Calculated properties

compound, space group, theory, volume per atom [A^3/atom]
trigonal BaZrSb2O8, P-3m1, LDA, 17